Calculated properties

compound & symmetry & case & method & remark & result \\
\hline
wurtz-kesterite ZnLi$_{2}$GeSe$_{4}$ & - & T/K = 600 & r2SCAN & - & phonon thermal conductivity along the a axis 2.1 W/mK; κ$_{L}$ along b 2.0 W/mK; phonon thermal conductivity parallel to c 2.0 W/mK \\
monoclinic LiSr$_{2}$BeB$_{3}$O$_{8}$ & P2$_{1}$/c, No. 14 & T/K = 300 & r2SCAN & - & phonon thermal conductivity along the a axis 1.1 W/mK; phonon thermal conductivity parallel to c 1.1 W/mK \\
tetragonal CuK$_{2}$Cs$_{4}$Si$_{2}$O$_{8}$ & P4$_{2}$/mnm, No. 136 & T/K = 300 & r2SCAN & - & phonon thermal conductivity along the a axis 0.93 W/mK; κ$_{L}$ along b 0.93 W/mK; phonon thermal conductivity parallel to c 1.0 W/mK \\
rhombohedral AlGeS & R-3m, No. 166 & T/K = 600 & r2SCAN+rVV10 & - & phonon thermal conductivity along the a axis 15 W/mK; κ$_{L}$ along b 15 W/mK; phonon thermal conductivity parallel to c 1.6 W/mK \\
spinel Hf$_{3}$N$_{4}$ & - & T/K = 600 & r2SCAN & - & lattice contribution to the thermal conductivity 5.9 W/mK; κ$_{L}$ (isotopically pure) 5.9 W/mK; phonon thermal conductivity for a grain size of 100 nm 3.9 W/mK; lattice thermal diffusivity 2.0 mm²/s; ρc_v 2.90 MJ/(m³ K); heat-capacity-weighted anharmonic linewidth-to-frequency ratio in percent 4.3 \\
rhombohedral PtSr$_{4}$O$_{6}$ & R-3c, No. 167 & T/K = 300 & r2SCAN & - & phonon thermal conductivity along the a axis 3.4 W/mK; κ$_{L}$ along b 3.4 W/mK; phonon thermal conductivity parallel to c 4.2 W/mK \\
alpha-MnO$_{2}$H & - & T/K = 600 & r2SCAN+U & - & lattice contribution to the thermal conductivity 9.9 W/mK; κ$_{L}$ (isotopically pure) 9.9 W/mK; phonon thermal conductivity for a grain size of 100 nm 7.5 W/mK; lattice thermal diffusivity 2.7 mm²/s; ρc_v 3.74 MJ/(m³ K); heat-capacity-weighted anharmonic linewidth-to-frequency ratio in percent 4.4 \\
orthorhombic SiSe$_{2}$ & - & T/K = 300 & r2SCAN+rVV10 & - & lattice contribution to the thermal conductivity 5.5 W/mK; κ$_{L}$ (isotopically pure) 5.8 W/mK; phonon thermal conductivity for a grain size of 100 nm 4.3 W/mK; lattice thermal diffusivity 4.2 mm²/s; ρc_v 1.31 MJ/(m³ K); heat-capacity-weighted anharmonic linewidth-to-frequency ratio in percent 1.7 \\
BaMgSi & Pnma & at 300 K & r2SCAN & - & phonon thermal conductivity along the a axis 2.5 W/mK; κ$_{L}$ along b 3.0 W/mK; phonon thermal conductivity parallel to c 1.6 W/mK \\
trigonal Cr$_{2}$Ga$_{4}$O$_{9}$ & P-3c1, No. 165 & T/K = 600 & r2SCAN+U & - & lattice contribution to the thermal conductivity 6.4 W/mK; κ$_{L}$ (isotopically pure) 6.5 W/mK; phonon thermal conductivity for a grain size of 100 nm 4.5 W/mK; lattice thermal diffusivity 1.6 mm²/s; ρc_v 3.92 MJ/(m³ K); heat-capacity-weighted anharmonic linewidth-to-frequency ratio in percent 3.2 \\
orthorhombic Mg$_{3}$CaO$_{4}$ & Pmmm, No. 47 & T/K = 300 & r2SCAN & - & phonon thermal conductivity along the a axis 14 W/mK; κ$_{L}$ along b 9.4 W/mK; phonon thermal conductivity parallel to c 8.5 W/mK \\
orthorhombic ZnCaBaAs$_{2}$ & Cmc2$_{1}$, No. 36 & T/K = 300 & r2SCAN+rVV10 & - & lattice contribution to the thermal conductivity 2.3 W/mK; κ$_{L}$ (isotopically pure) 2.3 W/mK; phonon thermal conductivity for a grain size of 100 nm 1.6 W/mK; lattice thermal diffusivity 1.5 mm²/s; ρc_v 1.51 MJ/(m³ K); heat-capacity-weighted anharmonic linewidth-to-frequency ratio in percent 1.8 \\
Er2O2(CN2) & P-3m1 & at 600 K & r2SCAN & - & lattice contribution to the thermal conductivity 4.0 W/mK; κ$_{L}$ (isotopically pure) 4.0 W/mK; phonon thermal conductivity for a grain size of 100 nm 3.4 W/mK; lattice thermal diffusivity 1.5 mm²/s; ρc_v 2.71 MJ/(m³ K); heat-capacity-weighted anharmonic linewidth-to-frequency ratio in percent 6.3 \\
tetragonal MnLiAs & P4/nmm, No. 129 & T/K = 300 & r2SCAN & - & lattice contribution to the thermal conductivity 9.2 W/mK; κ$_{L}$ (isotopically pure) 9.3 W/mK; phonon thermal conductivity for a grain size of 100 nm 5.6 W/mK; lattice thermal diffusivity 4.4 mm²/s; ρc_v 2.08 MJ/(m³ K); heat-capacity-weighted anharmonic linewidth-to-frequency ratio in percent 1.3 \\
tetragonal Hf$_{3}$Ge & P4$_{2}$/n, No. 86 & T/K = 600 & r2SCAN & metallic, and in good metals electrons carry most of the heat; the lattice part leaves out scattering by electrons, so may be too high & lattice contribution to the thermal conductivity 1.3 W/mK; κ$_{L}$ (isotopically pure) 1.3 W/mK; phonon thermal conductivity for a grain size of 100 nm 1.0 W/mK; lattice thermal diffusivity 0.62 mm²/s; ρc_v 2.03 MJ/(m³ K); heat-capacity-weighted anharmonic linewidth-to-frequency ratio in percent 2.1 \\
CoCrSbO6 & P42nm & at 300 K & r2SCAN+U & - & lattice contribution to the thermal conductivity 21 W/mK; κ$_{L}$ (isotopically pure) 22 W/mK; phonon thermal conductivity for a grain size of 100 nm 12 W/mK; lattice thermal diffusivity 7.3 mm²/s; ρc_v 2.92 MJ/(m³ K); heat-capacity-weighted anharmonic linewidth-to-frequency ratio in percent 0.86 \\
tetragonal Fe$_{2}$Ba$_{4}$S$_{4}$I$_{5}$ & I4/m, No. 87 & T/K = 300 & r2SCAN+rVV10 & - & phonon thermal conductivity along the a axis 0.80 W/mK; κ$_{L}$ along b 0.80 W/mK; phonon thermal conductivity parallel to c 1.2 W/mK \\
clinobarylite (Be$_{2}$BaSi$_{2}$O$_{7}$) & - & T/K = 600 & r2SCAN & - & phonon thermal conductivity along the a axis 3.0 W/mK; κ$_{L}$ along b 3.3 W/mK; phonon thermal conductivity parallel to c 3.5 W/mK \\
BaLaCrO4 & I4mm & at 300 K & r2SCAN+U & - & lattice contribution to the thermal conductivity 4.0 W/mK; κ$_{L}$ (isotopically pure) 4.0 W/mK; phonon thermal conductivity for a grain size of 100 nm 2.8 W/mK; lattice thermal diffusivity 1.7 mm²/s; ρc_v 2.43 MJ/(m³ K); heat-capacity-weighted anharmonic linewidth-to-frequency ratio in percent 3.7 \\
tetragonal Fe$_{2}$RaSe$_{4}$ & I4/m, No. 87 & T/K = 300 & r2SCAN+rVV10 & - & phonon thermal conductivity along the a axis 0.78 W/mK; κ$_{L}$ along b 0.78 W/mK; phonon thermal conductivity parallel to c 2.4 W/mK \\
zinc metaborate & C2/c & for T = 300 K & r2SCAN & - & phonon thermal conductivity along the a axis 6.9 W/mK; κ$_{L}$ along b 8.1 W/mK; phonon thermal conductivity parallel to c 14 W/mK \\
Nb5B6 & Cmmm & at 600 K & r2SCAN & metallic, and in good metals electrons carry most of the heat; by r2SCAN, their part is 59 W/(m K) at 300 K; the lattice part leaves out scattering by electrons, so may be too high & phonon thermal conductivity along the a axis 47 W/mK; κ$_{L}$ along b 27 W/mK; phonon thermal conductivity parallel to c 48 W/mK \\
MgGaAlTe3Se & P1 & at 300 K & r2SCAN+rVV10 & - & lattice contribution to the thermal conductivity 5.4 W/mK; κ$_{L}$ (isotopically pure) 5.6 W/mK; phonon thermal conductivity for a grain size of 100 nm 2.9 W/mK; lattice thermal diffusivity 4.2 mm²/s; ρc_v 1.28 MJ/(m³ K); heat-capacity-weighted anharmonic linewidth-to-frequency ratio in percent 0.87 \\
CaN & C2/m & at 600 K & r2SCAN & - & lattice contribution to the thermal conductivity 3.3 W/mK; κ$_{L}$ (isotopically pure) 3.3 W/mK; phonon thermal conductivity for a grain size of 100 nm 2.8 W/mK; lattice thermal diffusivity 1.5 mm²/s; ρc_v 2.21 MJ/(m³ K) \\
hexagonal TeO$_{3}$ & P6$_{3}$22, No. 182 & T/K = 300 & r2SCAN & - & lattice contribution to the thermal conductivity 46 W/mK; κ$_{L}$ (isotopically pure) 48 W/mK; phonon thermal conductivity for a grain size of 100 nm 21 W/mK; lattice thermal diffusivity 17 mm²/s; ρc_v 2.70 MJ/(m³ K); heat-capacity-weighted anharmonic linewidth-to-frequency ratio in percent 0.70 \\
monoclinic EuI$_{2}$ & P2$_{1}$/c, No. 14 & T/K = 300 & r2SCAN+rVV10 & - & phonon thermal conductivity along the a axis 0.56 W/mK; κ$_{L}$ along b 0.84 W/mK; phonon thermal conductivity parallel to c 0.63 W/mK \\
rhombohedral ErRbO$_{2}$ & R-3m, No. 166 & T/K = 300 & r2SCAN & - & phonon thermal conductivity along the a axis 11 W/mK; κ$_{L}$ along b 11 W/mK; phonon thermal conductivity parallel to c 4.9 W/mK \\
orthorhombic Er$_{2}$SrS$_{4}$ & Pnma, No. 62 & T/K = 300 & r2SCAN & - & lattice contribution to the thermal conductivity 2.6 W/mK; κ$_{L}$ (isotopically pure) 2.7 W/mK; phonon thermal conductivity for a grain size of 100 nm 1.8 W/mK; lattice thermal diffusivity 1.6 mm²/s; ρc_v 1.61 MJ/(m³ K); heat-capacity-weighted anharmonic linewidth-to-frequency ratio in percent 2.0 \\
WMoTe2S2 & P-6m2 & at 600 K & r2SCAN+rVV10 & - & phonon thermal conductivity along the a axis 26 W/mK; κ$_{L}$ along b 26 W/mK; phonon thermal conductivity parallel to c 0.69 W/mK \\
tetragonal ordered PtSe$_{0.25}$S$_{0.75}$ & P-4m2, No. 115 & T/K = 600 & r2SCAN & - & phonon thermal conductivity along the a axis 22 W/mK; κ$_{L}$ along b 22 W/mK; phonon thermal conductivity parallel to c 16 W/mK \\
HgCdS2 & I-42d & at 300 K & r2SCAN+rVV10 & - & phonon thermal conductivity along the a axis 0.65 W/mK; κ$_{L}$ along b 0.65 W/mK; phonon thermal conductivity parallel to c 0.71 W/mK \\
monoclinic BaAsS$_{3}$ & P2$_{1}$/c, No. 14 & T/K = 600 & r2SCAN+rVV10 & - & phonon thermal conductivity along the a axis 0.61 W/mK; κ$_{L}$ along b 0.66 W/mK; phonon thermal conductivity parallel to c 0.88 W/mK \\